compound, symmetry, system, theory, result
CsCu3S2, P-3m1, "(10-13) face, top layer half a layer of CsCu2, then S", r²SCAN+rVV10, γ_avg 0.44 J/m2; filled surface-state level above Ev 0.32 eV; average tensile surface stress (τ11 + τ22)/2 0.4 N/m
Zr5Sn3, P6_3/mcm, "(0001) face, top layer Zr3Sn3, then 2 Zr and, on the other side, top layer 2 Zr, then Zr3Sn3", r2SCAN, γ_avg 1.61 J/m2; average tensile surface stress (τ11 + τ22)/2 1.6 N/m
IrO3, P6322, "(10-11) surface, ending in O over O, O and Ir and, on the other side, ending in O over O and Ir", r2SCAN, γ_avg 1.25 J/m2; average tensile surface stress (τ11 + τ22)/2 0.5 N/m
Zr2Ru3Sb2, R3m, "(01-12) face, top layer Ru, then 2 Zr and, on the other side, top layer 2 Sb, then 2 Ru", r2SCAN, γ_avg 1.95 J/m2; average tensile surface stress (τ11 + τ22)/2 1.3 N/m